DFT-PBEsol predicts that tetragonal intermetallic Pd2AuGa [P42/mmc, #131] has a volume of the unit cell of 241.4 Å³ and a number of atoms in the cell of 16.
DFT-PBEsol gives tetragonal intermetallic Y2ZnAl [P4/mmm, #123] a volume of the unit cell (Z = 1) of 89.09 Å³.
rigid-ion Morse (force field) predicts that trigonal BaCa2MgSi2O8 [P-3, #147] has a volume of the unit cell of 177.4 Å³ and a number of formula units Z of 1.
SevenNet-0 (machine-learned potential) gives orthorhombic HfZrS2O2 [Cmmm, #65] a volume of the unit cell of 207.0 Å³ and a number of formula units Z of 2.
PET-MAD-S 1.6 (machine-learned potential) predicts that Ga2AlPSe3 [Cm] has a volume of the unit cell of 330.5 Å³, a number of atoms in the cell of 14 and a volume per atom of 23.61 Å³.
DFT (r2SCAN) predicts that orthorhombic Cs2Ag2SiC3 [Pmm2, #25] has a volume of the unit cell (Z = 1) of 270.7 Å³.
HSEsol gives monoclinic Be8Si8Sb15As [C2, #5] a volume of the unit cell of 1503 Å³ and a number of atoms in the cell of 64.
DFT (LDA) predicts that trigonal Mo2SeTe3 [P3m1, #156] has a volume of the unit cell of 135.4 Å³ and a number of formula units Z of 1.